Calculated properties

Crystal  Symmetry  Case  Method  Result
KSbSe2  C2/c, #15  -  hybrid DFT (HSE06)  calculated minimum direct band gap 1.88 eV
rutile SnO2  P42/mnm  +1% uniaxial strain along [001]  AM05  strain energy per atom 1.035 meV atom⁻¹; applied uniaxial stress (σ > 0 for tension) 2.625 GPa